DFT results

r²SCAN+rVV10 predicts that monoclinic CsSc₂Cl₇ (space group P2₁/m) has an E above hull of 19 meV/atom, an E_coh per atom of 4.35 eV/atom and a volumetric mass density of 2.83 g/cm³. r2SCAN predicts that EuCu2SiS4 (space group I-42m) has an E above hull of 28 meV/atom, an E_coh per atom of 4.33 eV/atom and a volumetric mass density of 4.67 g/cm³.